Calculated properties

When InSb (F-43m) is measured, the zone-centre TO phonon is 185 cm⁻¹ (zincblende, k = 0). zincblende InSb in No. 216 was studied in BEEF-vdW, where its zone-center transverse-optic mode frequency ω_TO equals 161 cm^-1.